First-principles data

formula	symmetry	system	method	result
MgBeS2	I-42d	electrons in the conduction band	HSE06 + SOC	absolute Seebeck coefficient S(T = 300 K) at doping level N = 1e+18 cm⁻³ -377 uV/K; absolute Seebeck coefficient S(T = 300 K) at doping level N = 1e+19 cm⁻³ -189 uV/K; absolute Seebeck coefficient S(T = 300 K) at doping level N = 1e+20 cm⁻³ -56 uV/K
MgPdTeO6	P-31c	electrons	HSE06 + SOC	absolute Seebeck coefficient S(T = 300 K) at doping level N = 1e+18 cm⁻³ -729 uV/K; absolute Seebeck coefficient S(T = 300 K) at doping level N = 1e+19 cm⁻³ -530 uV/K; absolute Seebeck coefficient S(T = 300 K) at doping level N = 1e+20 cm⁻³ -334 uV/K; absolute Seebeck coefficient S(T = 300 K) at doping level N = 1e+21 cm⁻³ -147 uV/K
BaSrCaWO6	P-1	electrons in the conduction band	HSE06 + SOC	absolute Seebeck coefficient S(T = 300 K) at doping level N = 1e+18 cm⁻³ -580 uV/K; absolute Seebeck coefficient S(T = 300 K) at doping level N = 1e+19 cm⁻³ -383 uV/K; absolute Seebeck coefficient S(T = 300 K) at doping level N = 1e+20 cm⁻³ -202 uV/K; absolute Seebeck coefficient S(T = 300 K) at doping level N = 1e+21 cm⁻³ -76 uV/K
RbLuSe2	R-3m	free holes	HSE06 + SOC	absolute Seebeck coefficient S(T = 300 K) at doping level N = 1e+18 cm⁻³ 432 uV/K; absolute Seebeck coefficient S(T = 300 K) at doping level N = 1e+19 cm⁻³ 241 uV/K; absolute Seebeck coefficient S(T = 300 K) at doping level N = 1e+20 cm⁻³ 94 uV/K; absolute Seebeck coefficient S(T = 300 K) at doping level N = 1e+21 cm⁻³ 31 uV/K
γ-In2Se3	P61	electrons	r2SCAN + SOC	absolute Seebeck coefficient S(T = 300 K) at doping level N = 1e+18 cm⁻³ -255 uV/K; absolute Seebeck coefficient S(T = 300 K) at doping level N = 1e+19 cm⁻³ -95 uV/K